With r²SCAN, we obtain for Ca3Zr4As3 (C2/m) a net moment of 0.00 μB/formula unit. With HSE12, we obtain for Co4InO8 (F-43m) a net moment of 1.00 μB/formula unit. With r²SCAN, we obtain for Fe7Ir (Im-3m) a net moment of 19.96 μB/formula unit. With r2SCAN+U, we obtain for K2FeP2O7 (P-421m) a net moment of 0.00 μB/formula unit. Calculations on BaCN2 (R-3m) with r2SCAN+rVV10 yield a net moment of 0.00 μB/formula unit. Calculations on A15 Nb3Ge with PBE+D3 yield a net moment of 0.00 μB/formula unit. Calculations on TaMoO4 (I41md) with r2SCAN+U yield a net moment of 0.00 μB/formula unit. Calculations on Bi2Au4O5 (Pnna) with HSE06 yield a net moment of 0.00 μB/formula unit. With r2SCAN+rVV10, we obtain for CaCo2O6 (P-31m) a net moment of 4.00 μB/formula unit. Calculations on VPd2Au (Fmmm) with PBEsol yield a net moment of 0.00 μB/formula unit. Calculations on SrSnCrNbO6 (F-43m) with PBEsol (remark: not the ground state) yield a net moment of 3.0 μB/formula unit. With r²SCAN, we obtain for FeNiGe (P63/mmc) a net moment of 0.00 μB/formula unit. With r2SCAN+D4, we obtain for AlBr2Cl (P21/c) a net moment of 0.00 μB/formula unit. With EV93, we obtain for TiFeO3 (R3c) (remark: other calculations of this phase find no net moment) a net moment of 4.0 μB/formula unit. With r2SCAN+rVV10, we obtain for Pd2Bi3 (I4/mmm) a net moment of 0.00 μB/formula unit. Calculations on PbCrF6 (Fm-3m) with HSE12s (remark: another spin order may be lower) yield a net moment of 2.0 μB/formula unit. With r²SCAN, we obtain for LiNdSb2 (P4/nmm) (remark: 4f moments left out) a net moment of 0.00 μB/formula unit. With PBEsol, we obtain for Cu2Ni2TeO6 (C2/m) (remark: other calculations of this phase find no net moment) a net moment of 3.87 μB/formula unit. With r2SCAN+rVV10, we obtain for As4Te3Se3 (Cm) a net moment of 0.00 μB/formula unit. Calculations on RbBaUBr6 (P-31c) with r2SCAN+U yield a net moment of 3.00 μB/formula unit. With r²SCAN, we obtain for LaOsRh2Si2 (Cmmm) a net moment of 0.00 μB/formula unit. With r²SCAN, we obtain for SmScSeS2 (Pna21) (remark: 4f moments left out) a net moment of 0.00 μB/formula unit. Calculations on Ni4Ga3Al (Im-3m) with r²SCAN yield a net moment of 0.00 μB/formula unit. Calculations on Ni3Sb2S2 (I213) with r²SCAN yield a net moment of 0.00 μB/formula unit.